At the DFT-LDA level, Zn6P3Br2Cl in P31m shows a unit cell volume of 261.9 Å³ and a number of atoms in the cell of 12.

According to r2SCAN meta-GGA, Cu3Au-type PtCu3 has a volume of the unit cell (4 atoms) of 49.98 Å³ and a volume per atom of 12.50 Å³.

At the BLYP level, cubic Laves phase YAl2 shows a unit cell volume of 504.2 Å³ and a number of atoms in the cell of 24.

According to MACE-MPA-0 (machine-learned potential), Cd3 Pb1 S1 Se2 Te1 in Cm has a unit cell volume (Z = 2) of 516.9 Å³ and a volume per atom of 32.31 Å³.

According to HSE12s, Ba1 S3 Sr2 in C2/c has a unit cell volume (24 atoms) of 701.3 Å³ and a volume per atom of 29.22 Å³.

According to PET-MAD-S 1.6 (machine-learned potential), Y1 Zr2 in R-3m has a volume of the conventional unit cell (hexagonal axes) of 234.2 Å³ and a number of atoms in the cell of 9.

According to r2SCAN meta-GGA, Cu2 Hf2 Zn1 in P4/mbm has a cell volume V (10 atoms) of 163.8 Å³.

According to r2SCAN meta-GGA, N1 Ti1 has a unit-cell volume (8 atoms) of 76.18 Å³.

At the r2SCAN meta-GGA level, MgFeAg2 in Fm-3m shows a volume of the conventional unit cell (Z = 4) of 263.4 Å³.

According to BEEF-vdW, Mo2 Se2 Ta1 Te4 in P3m1 has a unit-cell volume (Z = 1) of 238.1 Å³.

At the r2SCAN meta-GGA level, Gd2Ir11B7 in Pm shows a cell volume of 255.2 Å³ and a number of atoms in the cell of 20.

At the r2SCAN meta-GGA level, Be1 C1 P2 in I-42d shows a unit-cell volume (Z = 4) of 194.7 Å³.

According to DFT (PBE), Li2 Mn1 O8 V3 in R3m has a unit cell volume (hexagonal axes) of 430.7 Å³ and a number of atoms in the cell of 42.

According to r²SCAN+rVV10, Al1 Ba2 K1 Te4 in Pnma has a volume of the conventional unit cell of 1189 Å³ and a number of atoms in the cell of 32.

According to r2SCAN meta-GGA, Cu2 Ge1 Se3 in Cc has a unit cell volume of 517.4 Å³, a number of formula units Z of 4 and a volume per atom of 21.56 Å³.

At the GFN1-xTB (tight binding) level, C2 Ge2 Si3 Sn1 in P-4m2 shows a conventional cell volume of 129.1 Å³, a number of atoms in the cell of 8 and a volume per atom of 16.13 Å³.